{"compound": "Ba2Bi", "space_group": "I4/mmm", "method": "r2SCAN", "magnetic moment [μB per formula unit]": 0.00}
{"compound": "Y₂Mo₃Sn₄", "space_group": "P2₁/c", "method": "r2SCAN", "magnetic moment [μB per formula unit]": 0.00}
{"compound": "Co₄AuGa₅", "space_group": "P4/mmm", "method": "PBEsol", "magnetic moment [μB per formula unit]": 0.00}
{"compound": "Na₂PdS₂", "space_group": "Cmc2₁", "method": "r2SCAN+rVV10", "magnetic moment [μB per formula unit]": 0.00}
{"compound": "Co₈Sn", "space_group": "I4/mmm", "method": "HSE06", "magnetic moment [μB per formula unit]": 14.11}
{"compound": "FeCo2Pt", "space_group": "Pmm2", "method": "AM05", "remark": "another spin order may be lower", "magnetic moment [μB per formula unit]": 6.24}
{"compound": "BeV₂F₆", "space_group": "P2₁", "method": "r2SCAN+U", "magnetic moment [μB per formula unit]": 0.00}
{"compound": "ZnNi3Al2O8", "space_group": "Cm", "method": "r2SCAN+U", "magnetic moment [μB per formula unit]": 4.00}